First-principles data

When Bi<sub>2</sub>NbTa (Imm2) is calculated with DFT-LDA, the cell volume is 177.8 Å³, the number of formula units Z is 2 and the volume per atom is 22.22 Å³. When Br<sub>3</sub>SrTl (Cmcm) is calculated with r²SCAN+rVV10, the cell volume (20 atoms) is 691.8 Å³ and the volume per atom is 34.59 Å³. When IMgNZn (R3m) is calculated with DFT (PBE), the cell volume (hexagonal axes, 12 atoms) is 210.3 Å³. We ran GFN1-xTB (tight binding) on ordered Sn<sub>0.25</sub>Si<sub>0.25</sub>Ge<sub>0.5</sub> (P3m1) and found that its cell volume is 101.3 Å³, its number of atoms in the cell is 4 and its volume per atom is 25.32 Å³. We ran PET-MAD-S 1.6+D3(BJ) (machine-learned potential) on ordered GaAs<sub>0.5</sub>Sb<sub>0.5</sub> (Pmn2<sub>1</sub>) and found that its cell volume is 404.7 Å³, its number of atoms in the cell is 16 and its volume per atom is 25.29 Å³. When Br<sub>6</sub>GeSr (Fm-3m) is calculated with DFT (PBEsol), the cell volume (32 atoms) is 1304 Å³. When Ba<sub>18</sub>Dy<sub>7</sub>Ga<sub>5</sub>O<sub>36</sub> (P-3) is calculated with hybrid DFT (HSE06), the cell volume (66 atoms) is 1077 Å³ and the volume per atom is 16.32 Å³. When pyrite-type RuS2 (Pa-3) is calculated with PET-OMAD-S (machine-learned potential), the cell volume is 173.6 Å³ and the number of atoms in the cell is 12. We ran PBEsol+D3(BJ) on Cd2Zn6S7Se (Cm) and found that its cell volume is 662.1 Å³ and its number of formula units Z is 2. When Rh<sub>8</sub>V (I4/mmm) is calculated with r²SCAN+D3(BJ), the cell volume is 241.7 Å³ and the number of formula units Z is 2. When ordered Sr<sub>0.5</sub>Ca<sub>0.5</sub>PdO<sub>3</sub> (Amm2) is calculated with DFT (r2SCAN), the cell volume is 234.8 Å³, the number of atoms in the cell is 20 and the volume per atom is 11.74 Å³. We ran PET-OMat-S (machine-learned potential) on CdAs<sub>2</sub> (cadmium diarsenide) (Pna2<sub>1</sub>) and found that its cell volume (12 atoms) is 344.0 Å³. When Ca3Fe2O5Cl2 (Fmm2) is calculated with DFT (r2SCAN), the cell volume is 690.2 Å³ and the number of atoms in the cell is 48. When ζ′-Au<sub>5</sub>Sn is calculated with DFT (r2SCAN), the cell volume (hexagonal axes, 18 atoms) is 331.6 Å³. When ordered WS<sub>1.5</sub>Se<sub>0.5</sub> (Cm) is calculated with PET-OMat-S+D3(BJ) (machine-learned potential), the cell volume is 218.7 Å³ and the number of atoms in the cell is 12. When BaCa<sub>2</sub>F<sub>10</sub>Sr<sub>2</sub> (R-3m) is calculated with DFT (r2SCAN), the cell volume (hexagonal axes) is 710.1 Å³ and the number of formula units Z is 3.